Computed values

| Compound | Symmetry | Theory | Result |
|---|---|---|---|
| Au2InGaTe4 | I-4 | r2SCAN+rVV10 | field gradient's asymmetry (Te) 0.82 |
| Ni₄Pt₅ | No. 139 | r²SCAN | field gradient's asymmetry (Ni) 0.94 |
| WPd₂Pt | No. 99 | r²SCAN | field gradient's asymmetry (W) 0.00 |
| HfNiIrZn | No. 119 | r²SCAN | field gradient's asymmetry (Hf) 0.00; field gradient Vzz (Ni) -0.63 ×10²¹ V/m²; field gradient's asymmetry (Ni) 0.00 |
| LiAgSnCl6 | P-31c | r²SCAN | field gradient's asymmetry (Cl) 0.43; quadrupole coupling size (Cl) 34.6 MHz; highest NQR line (Cl) 17.8 MHz |
| LiLa₃SnS₇ | No. 173 | r²SCAN | field gradient's asymmetry (Sn) 0.00 |
| Sc₂ZrN₂ | No. 166 | r²SCAN | field gradient's asymmetry (N) 0.00; quadrupole coupling size (N) 0.113 MHz; highest NQR line (N) 0.085 MHz |
| Ni2PdPtTe6 | R3 | r²SCAN | field gradient's asymmetry (Pd) 0.00 |
| YPd₄Sn₁₂ | No. 204 | r²SCAN | field gradient's asymmetry (Sn) 0.93 |
| Zr3PdPt2Zn2In | Amm2 | r²SCAN | field gradient's asymmetry (Pd) 0.99; quadrupole coupling size (Pd) 68.3 MHz; highest NQR line (Pd) 18.1 MHz; field gradient Vzz (Zn) -1.44 ×10²¹ V/m²; field gradient's asymmetry (Zn) 0.85 |
| MnPt₁₂Sn₃ | No. 123 | r²SCAN | field gradient's asymmetry (Mn) 0.00; quadrupole coupling size (Mn) 1.15 MHz; highest NQR line (Mn) 0.346 MHz |
| BaSrCaAg | No. 99 | r²SCAN | field gradient's asymmetry (Ca) 0.00 |